Computed values

Task: estimate the HSE06 result for monoclinic In3Zn2AlPt3Ba3 (Cm, monoclinic).
Answer: calculated band-gap energy 0.00 eV

Task: estimate the r2SCAN+rVV10 result for In substituting for Tl (next to 3 S) in Tl3SCl (C2/m) (1 in 18).
Answer: ΔE_sub -0.06 eV

Q: What does r2SCAN+rVV10 give for cubic Bi12TeO20 (I23, cubic)?
A: The E_form is -1.29 eV/atom.

Q: What does r2SCAN+rVV10 give for Rb2ZrS3 (Cmcm)?
A: The ΔE(VB1–VB2) is 0.12 eV.

Q: What does r²SCAN give for monoclinic AgPO3 (P21/c, monoclinic)?
A: The highest longitudinal-optic (LO) polar mode frequency is 1269 cm^-1.

Q: What does PBEsol+DMFT at 600 K with a fixed double counting give for MoSi2-type Al2Fe (I4/mmm, tetragonal) (double counting: fixed, bands: pbesol, kelvin: 600)?
A: The magnetic-ion contribution to the states at the poorer edge of the DMFT gap (0 if there is no gap or a wide band sets it) is 0.00 %.

Task: estimate the r²SCAN result for tetragonal Cu3Ag4F10 (I4/mmm, tetragonal).
Answer: first-neighbor distance r(Cu–F) 1.93 Å and first-neighbor distance r(Ag–F) 2.27 Å

Q: What does r2SCAN+rVV10 give for trigonal MnN2Se2 (P-3m1, trigonal)?
A: The magnetic moment is 0.60 μB per atom.

Q: What does LDA give for tetragonal RhPtW (P4/nmm, tetragonal) (remark: doubtful: it includes the strain energy of another functional's geometry)?
A: The E_form is -0.09 eV/atom.

Q: What does r²SCAN give for hexagonal Al3CuPd2Y3 (P-62m, hexagonal)?
A: The ratio of absorption cross-section to particle volume for a small sphere suspended in water at wavelengths of 400 to 700 nm is 17 μm²/μm³ and the ratio of absorption cross-section to particle volume for a small sphere suspended in water at wavelengths of 700 to 1350 nm is 5.7 μm²/μm³.

Q: What does r2SCAN+U give for orthorhombic FeTlF3 (Cmmm, orthorhombic)?
A: The Néel temperature TN is 92 K, the mean-field ordering temperature is 130 K, the TCW is -142 K, the magnon band width is 17 meV and the maximum magnon velocity v_max is 6.2 km s⁻¹.
When FeTlF3 (Pm-3m) is measured, the Néel temperature is 100 K.

Q: What does r²SCAN give for tetragonal Ti2Ge (P4/nmm, tetragonal)?
A: The bulk modulus is 130 GPa.

Q: What does r2SCAN+rVV10 give for TaHS2 (R3m)?
A: The ΔE(VB1–VB2) is 1.00 eV.

Q: What does r²SCAN give for orthorhombic WTaB (Cmcm, orthorhombic)?
A: The bulk modulus is 309 GPa.

Task: estimate the PET-MAD-S 1.6 (machine-learned potential) result for ZnSc2O4 (Fd-3m).
Answer: lowest optical phonon frequency at Γ (imaginary shown as negative) 113.9 cm^-1, lattice thermal conductivity (κxx + κyy + κzz)/3 at 300 K 13.81 W m⁻¹ K⁻¹ and isotopically pure lattice thermal conductivity κ_pure at 300 K, averaged over x, y and z 13.97 W m⁻¹ K⁻¹

Q: What does r2SCAN+rVV10 give for monoclinic VSc2Te4 (Cm, monoclinic) (at T = 600 K)?
A: The lattice thermal conductivity is 2.1 W m⁻¹ K⁻¹, the lattice thermal conductivity κ_pure of isotopically pure material is 2.1 W m⁻¹ K⁻¹, the lattice thermal conductivity κL for 100 nm grains is 1.6 W m⁻¹ K⁻¹, the lattice heat diffusivity is 1.4 mm²/s, the volumetric heat capacity at constant volume is 1.49 MJ/(m³ K) and the Cv-weighted anharmonic phonon linewidth as % of frequency is 2.9.